{"formula": "BrClGd", "sg": "Pm, No. 6", "xc": "r2SCAN+rVV10", "volume of the unit cell (6 atoms) [Å³]": 171.5}
{"formula": "Ta8Nb2MoW", "sg": "I4/mmm", "xc": "PBEsol", "unit cell volume [Å³]": 413.5, "number of formula units Z": 2}